Calculated properties

Q: What does a calculation of effective masses (r²SCAN on HSE06's structure, without spin-orbit coupling) give for As1 Cu1 I1 Y1 (P-3m1) (remark: or more)?
A: The electron mass in the heaviest direction is 50 mₑ.

Q: What does r²SCAN+rVV10 give for USb2O6 (C2/m) (remark: or more)?
A: The electron mass in the heaviest direction is 50 mₑ.

Task: estimate the a calculation of effective masses (r²SCAN on HSE06's structure, without spin-orbit coupling) result for the calcium titanium nitride CaTiN2 (Pmmn) (remark: or more).
Answer: electron mass in the heaviest direction 50 mₑ

Task: estimate the r²SCAN+rVV10 result for Ge2HBr·2H2O (Cm) (remark: or more).
Answer: electron mass in the heaviest direction 50 mₑ and hole mass in the heaviest direction 50 mₑ

Task: estimate the a calculation of effective masses (r²SCAN on HSE06's structure, without spin-orbit coupling) result for NaPbLaSe3 (Cmcm) (remark: or more).
Answer: electron mass in the heaviest direction 50 mₑ

Task: estimate the r2SCAN result for Ca2 Cl4 Pt1 Te2 (P-3m1) (remark: or more).
Answer: electron mass in the heaviest direction 50 mₑ and hole mass in the heaviest direction 50 mₑ

Q: What does r²SCAN+rVV10 give for the barium lanthanum chromium sulfide BaLaCrS4 (I4mm) (remark: or more)?
A: The electron mass in the heaviest direction is 50 mₑ.